Calculated properties

| Formula | Space group | Method | Result |
|---|---|---|---|
| GaAg₄Mg₃ | I4/mmm | r2SCAN | ρ × λ (worst axis) 22.0 ×10⁻¹⁶ Ω m² |
| Sr2Co12P7 | P-6 | r2SCAN | ρ × λ (worst axis) 97.6 ×10⁻¹⁶ Ω m²; degree of spin polarization of the current 42 % |
| RhIr | C2/m | r2SCAN | ρ × λ (worst axis) 5.33 ×10⁻¹⁶ Ω m² |
| Ni2Pd | I4/mmm | r2SCAN | ρ × λ (worst axis) 8.48 ×10⁻¹⁶ Ω m²; degree of spin polarization of the current 26 % |
| Cr₄As₃P | Pmm2 | r2SCAN | ρ × λ (worst axis) 48.2 ×10⁻¹⁶ Ω m² |
| Zr4PN3 | P63/mmc | r2SCAN | ρ × λ (worst axis) 33.9 ×10⁻¹⁶ Ω m² |
| Nb₂Ti₃Ge₄ | Pnma | r2SCAN | ρ × λ (worst axis) 55.5 ×10⁻¹⁶ Ω m² |
| Au₂DySi₂ | I4/mmm | r2SCAN | ρ × λ (worst axis) 18.1 ×10⁻¹⁶ Ω m² |
| Mo₃W₃Nb₂ | Immm | r2SCAN | ρ × λ (worst axis) 10.1 ×10⁻¹⁶ Ω m² |
| In₂Hf | Cmmm | r2SCAN | ρ × λ (worst axis) 32.1 ×10⁻¹⁶ Ω m² |
| Ga₄Au₃CuLa₂ | P4̄m2 | r2SCAN | ρ × λ (worst axis) 21.0 ×10⁻¹⁶ Ω m² |
| Ca2Pt3InAl4 | P-4m2 | r2SCAN | ρ × λ (worst axis) 27.2 ×10⁻¹⁶ Ω m² |
| LaIn2Ge | P4mm | r2SCAN | ρ × λ (worst axis) 52.5 ×10⁻¹⁶ Ω m² |
| ZrMnCoSi2 | I-4m2 | r2SCAN | ρ × λ (worst axis) 19.2 ×10⁻¹⁶ Ω m²; degree of spin polarization of the current 50 % |
| Mo₃Tm₂Si₄ | P2₁/c | r2SCAN | ρ × λ (worst axis) 67.9 ×10⁻¹⁶ Ω m² |
| Hf₂O | Pnnm | r2SCAN | ρ × λ (worst axis) 39.4 ×10⁻¹⁶ Ω m² |
| Rh₁₂Fe₃Cr | P4/mmm | r2SCAN | ρ × λ (worst axis) 10.9 ×10⁻¹⁶ Ω m²; degree of spin polarization of the current 4 % |
| HfFe3Zn9 | C2/m | r2SCAN | ρ × λ (worst axis) 23.9 ×10⁻¹⁶ Ω m²; degree of spin polarization of the current -2 % |
| Rh₆MgSi₄ | P6̄m2 | r2SCAN | ρ × λ (worst axis) 21.5 ×10⁻¹⁶ Ω m² |
| Ba3GaSn2O9 | P-3m1 | r2SCAN | ρ × λ (worst axis) 66.4 ×10⁻¹⁶ Ω m²; degree of spin polarization of the current -100 % |
| Al₂Ag₃Ca₂ | C2/m | r2SCAN | ρ × λ (worst axis) 41.9 ×10⁻¹⁶ Ω m² |
| SnAu₂As | R3̄m | r2SCAN | ρ × λ (worst axis) 11.9 ×10⁻¹⁶ Ω m² |
| Zr₂HfSc | R3m | r2SCAN | ρ × λ (worst axis) 25.2 ×10⁻¹⁶ Ω m²; degree of spin polarization of the current 9 % |
| Zn₃Ag₂La₂ | C2/m | r2SCAN | ρ × λ (worst axis) 20.0 ×10⁻¹⁶ Ω m² |
| AlFeSc₄ | C2/c | r2SCAN | ρ × λ (worst axis) 71.5 ×10⁻¹⁶ Ω m² |
| YbOs2P2 | I4/mmm | r2SCAN | ρ × λ (worst axis) 19.8 ×10⁻¹⁶ Ω m² |
| V₃GeC₂ | P6₃/mmc | r2SCAN | ρ × λ (worst axis) 15.8 ×10⁻¹⁶ Ω m² |
| PdAg4 | C2/m | r2SCAN | ρ × λ (worst axis) 10.6 ×10⁻¹⁶ Ω m² |
| Sc3AsP2 | P-3m1 | r2SCAN | ρ × λ (worst axis) 49.0 ×10⁻¹⁶ Ω m² |
| SnCdNa₂ | P6₃/mmc | r2SCAN | ρ × λ (worst axis) 785 ×10⁻¹⁶ Ω m² |
| Zr₄SnC₂Bi | P6̄m2 | r2SCAN | ρ × λ (worst axis) 49.3 ×10⁻¹⁶ Ω m² |
| Fe3In2S2 | R-3m | r2SCAN | ρ × λ (worst axis) 36.0 ×10⁻¹⁶ Ω m²; degree of spin polarization of the current 52 % |